DFT results

crystal, symmetry, theory, remark, result, experimental value
GeSeS, P2₁/c, r²SCAN+D4, -, density 3.83 g/cm³; energy above competing phases 16 meV/atom, GeSeS (α): density = 4 g/cm³
Li2SbAsO4F4, P-1, r²SCAN+rVV10, -, density 4.84 g/cm³; energy above competing phases 8 meV/atom; cohesive energy 4.24 eV/atom, -
MgHfZn2, P3m1, DFT (r2SCAN), -, density 7.78 g/cm³; energy above competing phases 23 meV/atom; cohesive energy 2.95 eV/atom; states at Fermi level 0.44 per eV per atom, -
amorphous W₆₀Zr₂₄B₁₆, -, DFT (r2SCAN), a learned potential made the glass, density 13.624 g/cm³; mean coordination 12.187; mean bond length 2.866 Å; formation energy 0.146 eV/atom, -
Ti2MnFe, Fm-3m, DFT (r2SCAN), -, density 6.09 g/cm³; energy above competing phases 24 meV/atom; cohesive energy 4.47 eV/atom; states at Fermi level 1.01 per eV per atom, -
Ga₄ScZrLa₂, P4/mmm, DFT (r2SCAN), -, density 6.406 g/cm³; mean distance to the nearest neighbour 2.964 Å; lattice constant a 5.073 Å; lattice constant c 6.978 Å; mean distance from the Zr site to its 8 nearest neighbours 2.907 Å, -
ZnMn₃, P4/mmm, DFT (r2SCAN), -, density 6.57 g/cm³; energy above competing phases 37 meV/atom; cohesive energy 2.82 eV/atom; states at Fermi level 0.53 per eV per atom, -
CaOs4B4, P42/n, DFT (r2SCAN), -, density 12.37 g/cm³; energy above competing phases 16 meV/atom; cohesive energy 6.91 eV/atom; states at Fermi level 0.69 per eV per atom, -
RuCa₃O₅, P4/mbm, DFT (r2SCAN), -, density 4.30 g/cm³; energy above competing phases 53 meV/atom; cohesive energy 5.50 eV/atom; states at Fermi level 0.11 per eV per atom, -
orthorhombic perovskite CoLuO₃, -, r²SCAN+U, -, density 9.41 g/cm³, -
famatinite (Cu₃SbS₄), -, r²SCAN+rVV10, -, density 4.78 g/cm³; cohesive energy 3.75 eV/atom; states at Fermi level 0.125 per eV per atom, density = 4.57 g/cm³ (famatinite)
AlBiZnSeTe₃, P1, DFT (PBEsol), -, density 5.969 g/cm³; mean distance to the nearest neighbour 2.586 Å; lattice constant a 5.037 Å; lattice constant b 6.448 Å; lattice constant c 7.276 Å; mean distance from the Bi site to its 4 nearest neighbours 2.995 Å, -
amorphous SiO₂-Al₂O₃ (molar ratio 74.2:25.8), -, r²SCAN+rVV10, a learned potential made the glass, density 2.405 g/cm³; Young's modulus 76.036 GPa; mean coordination of the cations 4.070; mean bond length 1.687 Å; formation energy -3.013 eV/atom, -
LuBO₃, P6̄2c, DFT (r2SCAN), -, density 6.34 g/cm³; energy above competing phases 73 meV/atom; cohesive energy 7.07 eV/atom, LuBO3 (phase not stated): density = 6.9 g/cm³
Co₃Fe, P6̄m2, OFR2, -, density 9.04 g/cm³; states at Fermi level 1.05 per eV per atom, -
ZnAl2Se4, I-42m, DFT (r2SCAN), -, density 4.300 g/cm³; mean distance to the nearest neighbour 2.417 Å; lattice constant a 5.453 Å; lattice constant c 11.31 Å; mean distance from the Al site to its 4 nearest neighbours 2.410 Å, "ZnAl2Se4 (chalcopyrite type, I-4): density = 4.37 g/cm³"